Formula; Space group; Method; Result
AgSeF₅; Cc; DFT-r2SCAN; "upper limit of the energy barrier to polarisation reversal 130 meV atom⁻¹; potential-well depth of the polar phase (upper limit) 130 meV atom⁻¹; energy difference ΔE (non-polar reference minus polar structure) 130 meV atom⁻¹"
Zn(IO₃)₂; P2₁; DFT-r2SCAN; "upper limit of the energy barrier to polarisation reversal 382 meV atom⁻¹; potential-well depth of the polar phase (upper limit) 210 meV atom⁻¹; upper limit on the intrinsic ferroelectric switching field Esw 117 MV/cm; energy difference ΔE (non-polar reference minus polar structure) 210 meV atom⁻¹"
BaInGaF₆ (barium indium gallium fluoride); P3m1; DFT-r2SCAN; "upper limit of the energy barrier to polarisation reversal 279 meV atom⁻¹; potential-well depth of the polar phase (upper limit) 84.4 meV atom⁻¹; upper limit on the intrinsic ferroelectric switching field Esw 88.5 MV/cm; energy difference ΔE (non-polar reference minus polar structure) 279 meV atom⁻¹"
Sr₁₁InSb₉ (strontium indium antimonide); Iba2; r²SCAN+rVV10; "upper limit of the energy barrier to polarisation reversal 100 meV atom⁻¹; potential-well depth of the polar phase (upper limit) 100 meV atom⁻¹; upper limit on the intrinsic ferroelectric switching field Esw 46.7 MV/cm; energy difference ΔE (non-polar reference minus polar structure) 100 meV atom⁻¹"